First-principles data

C12H11Br2HgN3O2 in P-1 was studied in r2SCAN+rVV10, where its distance to the next valence band equals 0.02 eV.

Within r2SCAN with HSE06 band edges, F on Se's site in CoPSe in Pbca (remark: further charges may be stable) is found to have a unpaired electrons (charge +1) of 0.00 and a unpaired electrons (charge 0) of 1.

Hf₈W in I4/mmm was studied in rev-vdW-DF2, where its density of states within about 0.2 eV of the Fermi level equals 1.440 states/eV per atom.

Within r2SCAN+rVV10 with HSE06 band edges, S-site Cl in hexagonal gallium(II) sulfide is found to have a zero phonon line (hole capture at charge 0) of 1.63 eV, a relaxation energy (hole capture at charge 0) of 0.60 eV, a mean phonon energy (hole capture at charge 0) of 21 meV, a lower bound on the Huang Rhys factor (hole capture at charge 0) of 28.2, a classical barrier to nonradiative capture (hole capture at charge 0) of 0.44 eV and an emission peak if radiative (hole capture at charge 0) of 1.03 eV.

Within DFT (r2SCAN), Y2Ni3IrP4 in P-4m2 is found to have an interband ε2 (3 eV) of 13 and an interband ε2 (5 eV) of 8.7.

NbNiPd in Pmmn was studied in DFT (r2SCAN), where its permittivity at 633 nm (ε1) equals 7.8 and its permittivity at 633 nm (ε2) equals 28.

Within DFT (r2SCAN), Y4SiAsSe2 in P2/m is found to have a plasma frequency of 3.76 eV, a rms Fermi velocity of 7.65 ×10⁵ m/s, a resistivity times mean free path of 26.7 ×10⁻¹⁶ Ω m², a lowest plasma frequency of 3.63 eV, a highest plasma frequency of 3.83 eV and a resistivity times mean free path along best axis of 25.7 ×10⁻¹⁶ Ω m².

Ba₂MgWO₆(110)/Na₃OCl(110) was studied in r2SCAN+rVV10 with HSE06 band edges, where its valence offset (film less substrate) equals -2.45 eV and its conduction offset (film less substrate) equals -1.82 eV.

Within DFT (r2SCAN), a neutral Sc vacancy in Sc2Rh5SiB2 in P4/mbm (Sc-rich) is found to have a defect formation energy of 3.5 eV.

Ni2Co7 in Immm (+1% biaxial strain in the (100) plane) was studied in DFT (PBEsol), where its volume equals 11 Å³ per atom.

Ba₂LaAg₅O₆ in C2/m was studied in DFT (r2SCAN), where its electrons per atom (filled shells, Ag 4d) equals 9.8, its band centre from the valence band top (filled shells, Ag 4d) equals -3.06 eV, its electrons per atom (filled shells, Ba 5p) equals 5.9, its band centre from the valence band top (filled shells, Ba 5p) equals -11.23 eV, its electrons per atom (filled shells, La 5d) equals 1.3 and its band centre from the valence band top (filled shells, La 5d) equals -2.45 eV.

Ca₅Pd₄Zn in P4/mmm was studied in DFT (r2SCAN), where its field gradient Vzz (Zn) equals 2.63 ×10²¹ V/m², its field gradient's asymmetry (Zn) equals 0.00, its quadrupole coupling size (Zn) equals 7.77 MHz and its highest NQR line (Zn) equals 2.33 MHz.

Within hybrid DFT (HSE06), Mg₂CoCuO₆ in R3 is found to have a largest spin moment on one atom of 1.067 μB.

A sheet of 1T-TiSSe in P3m1 (2 layers) was studied in rev-vdW-DF2 (remark: doubtful: the k-mesh, or the interpolation on it, may be too coarse), where its density of states within about 0.2 eV of the Fermi level equals 0.284 states/eV per atom.

Within DFT (r2SCAN), zinc-blende manganese(II) selenide in F-43m is found to have a gap slope with pressure of -58.9 meV/GPa, a calculated gap slope with log volume of 3.06 eV, a calculated least direct gap slope with log volume of 2.61 eV, a log moment slope with log volume of 0.22 and a hydrostatic bulk modulus of 52.0 GPa.

MnIn₂HfO₆ in R3 was studied in hybrid DFT (HSE06), where its calculated band gap equals 2.6 eV.

Within optPBE-vdW, Ge-site Cu in post-perovskite magnesium metagermanate in Cmcm (1 out of 6) is found to have a net spin moment of the cell of 1 μB and a largest spin moment on one atom of 0.412 μB.

HfZr3Pt4Ga2Bi2 in C2 was studied in PET-OMAD-S (machine-learned potential), where its energy of formation equals -0.9 eV per atom.

The (001) surface plane of Zn₂O(SO₄) in C2/m was studied in r2SCAN+rVV10, where its surface energy equals 0.6 J/m².

Within r2SCAN and r2SCAN+rVV10, HgCd₂SeS₂ in Cmc2₁ (remark: signs depend on the cell's orientation) is found to have a Pockels coefficient (r33) of 8.24 pm/V, a Pockels coefficient (r23) of -3.94 pm/V, a Pockels coefficient (r42) of -3.17 pm/V, a Pockels coefficient (r13) of -2.69 pm/V and a Pockels coefficient (r51) of -2.69 pm/V.

Within r2SCAN+rVV10, Mg(10-11) grown on Ca₂Ge(001) (remark: this method failed a lab check: work of separation) is found to have a work of separation of 1.05 J/m².

Within DFT (r2SCAN), Ir₄Co₃Ni₃ in Pmmn (2/2 superlattice) (remark: doubtful: it includes the strain energy of another functional's geometry) is found to have an energy of formation of 0.1 eV per atom.

Within hybrid DFT (HSE06), OsIn₃ in P4₂/mnm is found to have a lowest optical phonon at the zone centre (negative if imaginary) of 52.56 cm⁻¹.

Within r2SCAN+rVV10, P63/mcm Ti5Si3(10-10) on Pnma SnSe(100) (remark: this method failed a lab check: work of separation) is found to have a work of separation of 2.29 J/m².

Within DFT (r2SCAN), TaNbMn in Imma (ferromagnetically ordered) is found to have a density of states within about 0.4 eV of the Fermi level of 0.771 states/eV per atom, a spin polarisation near the Fermi level of 25.82 % and a largest spin moment on one atom of 1.721 μB.

Within r2SCAN with HSE06 band edges, Lu-site Mg in Lu₂WO₆ in P2₁2₁2₁ (4a site (0.01, 0.1, 0.47), most favorable growth conditions for the defect) is found to have a formation energy with Fermi level in mid gap of 0.72 eV.

Within r2SCAN+U, CeSc(BO₃)₂ in R-3 is found to have a mean electron mass of 13.00 electron masses.

An O vacancy in rhombohedral double perovskite Ba₂BiSbO₆ was studied in DD-RSH-CAM, where its transition level above valence band (+2/0) equals 1.98 eV, its transition level below conduction band (+2/0) equals 1.56 eV and its transition level above valence band (0/-2) equals 2.99 eV.

Within DFT (r2SCAN), Nb₂IrAl₃ in P6₃/mmc is found to have a bulk modulus of 186 GPa.

As measured, GeO2 (P3121) has a band gap of 6.6 eV (hexagonal, quartz type). Within hybrid DFT (HSE06), α-quartz GeO2 in P3121 is found to have a calculated band gap of 5.5 eV.

Within DFT (LDA), Rb₂GeF₂Cl₄ in I4/mmm (remark: doubtful: it includes the strain energy of another functional's geometry) is found to have an energy of formation of -2.0 eV per atom.

Within DFT (r2SCAN), ZnIrF₆ in R-3 is found to have a highest phonon frequency of 650 cm-1, a mean phonon frequency of 278 cm-1, a Debye temperature of the mean phonon frequency of 534 K, a widest phonon gap of 8 cm-1, a zero point energy of 51.8 meV/atom and an isochoric specific heat at 298 K of 0.450 J/(g K).